DFT results

DFT-r2SCAN run on Nb2MoMn (Pmma) finished: average net Bader charge per Nb atom = 0.55 e, average net Bader charge per Mo atom = -0.65 e, average net Bader charge per Mn atom = -0.46 e
DFT-r2SCAN run on V₄Mo₃ (R3̄m) finished: cell volume per atom = 14.2 Å3/atom
DFT-HSE06 run on wurtzite-stannite Cu2CdGeS4 (Pmn21), (110) surface, ending in CdS over CuS, from the bulk band edges finished: surface electron affinity (EA) = 3.82 eV
CHGNet 0.3.0 (machine-learned potential) run on K2CoF2Br2 (C2/m), +2% biaxial strain in the (001) plane finished: strain-induced change in total energy = 1.646 meV atom⁻¹, mean biaxial stress (tension positive) = 0.541 GPa
DFT-r2SCAN run on SmIrIn (P6̄2m) finished: electronic DOS at the Fermi energy = 0.70 per eV per atom
DFT-r2SCAN run on Sc₃MnGa₅ (Amm2) finished: formation enthalpy = -0.57 eV atom⁻¹
DFT-r2SCAN run on AgPtF₆ (P1̄) finished: elastic modulus c11 = 49.6 GPa, elastic modulus c12 = 19.9 GPa, elastic modulus c13 = 28.9 GPa, elastic modulus c22 = 51.0 GPa, elastic modulus c23 = 33.2 GPa, elastic modulus c33 = 63.4 GPa
r²SCAN with HSE06 band edges run on ZnPdF₆ (R3̄), Fᵢ defect finished: luminescence band width at room temperature for capture of a hole by the defect with charge -1 = 0.57 eV
DFT-r2SCAN run on Ni₂PdPtTe₆ (R3) finished: Pd quadrupolar asymmetry parameter ηQ = 0.00
r²SCAN+U run on BaCoAtO₆ (P312) finished: mean Bader atomic volume of barium = 26.0 Å3, mean Bader atomic volume of cobalt = 7.2 Å3, mean Bader atomic volume of astatine = 11.8 Å3, mean Bader atomic volume of oxygen = 15.1 Å3
DFT-r2SCAN run on Ti₃MnFe₄ (P4/mmm) finished: closest Mn–Fe contact distance = 2.54 Å, closest Ti–Fe contact distance = 2.62 Å
DFT-r2SCAN run on CaV₂O₅ (Pmmn) finished: maximum magnetic moment on an individual atom = 0.70 μB, Js = 0.00 T, energy change from FM to the most stable non-FM ordering = -19 meV per magnetic atom
DFT-r2SCAN run on Al₃Sn₂F₁₇ (Cm) finished: formation enthalpy = -3.26 eV atom⁻¹
DFT-r2SCAN run on BaInGe (P3m1) finished: electronic DOS at the Fermi energy = 0.41 per eV per atom
DFT-r2SCAN run on Ba₃Au₂In (P4/mmm) finished: width of the hyperbolic frequency range = 0.00 eV, average imaginary part of the interband relative permittivity (800–2500 nm) = 28
r²SCAN+rVV10 run on HfIr₃(110) (Pm3̄m)/AlGaAs₂(100) (P4̄m2) [zincblende (110)] finished: shortest distance across the interface = 2.30 Å, dipole-induced potential shift at the interface = 0.21 eV